First-principles data

[optB88-vdW] HfSSe [P6_3mc, hexagonal]: volume of the conventional unit cell = 145.5 Å³, number of atoms in the cell = 6
[r2SCAN+rVV10] FrCeAgS3 [Cmcm, orthorhombic]: volume of the unit cell (Z = 4) = 675.6 Å³, volume per atom = 28.15 Å³
[PBEsol] RuFeNiSi6 [Imm2]: volume of the unit cell (Z = 2) = 239.8 Å³
[GFN1-xTB (tight binding)] HfTi3O8 [Immm, orthorhombic]: volume of the unit cell (24 atoms) = 232.9 Å³
[vdW-DF-cx] Cd3As2 [I41/acd]: cell volume (Z = 32) = 4064 Å³, volume per atom = 25.40 Å³
[WC] Sn [Pm-3m]: unit cell volume (1 atom) = 28.40 Å³, volume per atom = 28.40 Å³
[SevenNet-0+D3(BJ) (machine-learned potential)] t-zirconium dioxide: unit-cell volume (Z = 2) = 68.82 Å³
[r²SCAN] potassium dichloroiodate [P6_3/mmc, hexagonal]: volume of the unit cell = 334.1 Å³, number of atoms in the cell = 8